First-principles data

HSE06 hybrid DFT predicts that GaCdCuS₃ (C222₁, no. 20) (window: 150 450) (remark: with a line 92% as strong at 325 cm⁻¹) has a strongest Raman line between 150 and 450 cm⁻¹ in HSE06 of 263 cm⁻¹.